Calculated properties

According to r2SCAN+rVV10, monoclinic HgCu2SiTeS3 [Cm, No. 8] has a shear modulus of 26 GPa and a Young's modulus of 70 GPa. At the DFT (r2SCAN) level, hexagonal MgKP3O9 [P-6c2, No. 188] shows a shear modulus of 39.7 GPa, a Young's modulus of 98.6 GPa, a Poisson's ratio ν of 0.24, a crystal density of 2.67 g cm⁻³, a bulk modulus (K) of 63.7 GPa and a universal elastic anisotropy (A_U) of 0.08. According to DFT (r2SCAN), Sc8MgC5 [C2/m] has a shear modulus of 52.4 GPa, a Young's modulus of 132 GPa, a Poisson's ratio ν of 0.26, a crystal density of 3.13 g cm⁻³, a bulk modulus (K) of 88.9 GPa and a universal elastic anisotropy (A_U) of 0.74. According to DFT (r2SCAN), BaIn5 [P6/mmm] has a shear modulus of 13.9 GPa, a Young's modulus of 36.7 GPa, a Poisson's ratio ν of 0.32, a crystal density of 6.65 g cm⁻³, a bulk modulus (K) of 33.4 GPa and a universal elastic anisotropy (A_U) of 0.80. According to DFT (r2SCAN), monoclinic NaC2O3N2H3 [P21/m, No. 11] has a shear modulus of 15.8 GPa, a Young's modulus of 40.7 GPa, a Poisson's ratio ν of 0.29, a crystal density of 1.91 g cm⁻³, a bulk modulus (K) of 24.3 GPa and a universal elastic anisotropy (A_U) of 5.0. According to DFT (r2SCAN), Ba3AlSb2O9 [P-3m1] has a shear modulus of 93.8 GPa, a Young's modulus of 234 GPa, a Poisson's ratio ν of 0.25, a crystal density of 6.78 g cm⁻³, a bulk modulus (K) of 155 GPa and a universal elastic anisotropy (A_U) of 0.28. At the DFT (r2SCAN) level, tetragonal PtPd2MgB [P4/mmm, No. 123] shows a shear modulus of 27.5 GPa, a Young's modulus of 78.1 GPa, a Poisson's ratio ν of 0.42, a crystal density of 10.2 g cm⁻³, a bulk modulus (K) of 164 GPa and a universal elastic anisotropy (A_U) of 14. At the DFT (r2SCAN) level, monoclinic AlSrSiN3 [P21, No. 4] shows a shear modulus of 102 GPa, a Young's modulus of 255 GPa, a Poisson's ratio ν of 0.25, a crystal density of 4.18 g cm⁻³, a bulk modulus (K) of 172 GPa and a universal elastic anisotropy (A_U) of 0.46. When AlSrSiN3 (orthorhombic, Cmc21) is measured, the density is 4.145 g/cm³ (calculated from X-ray cell).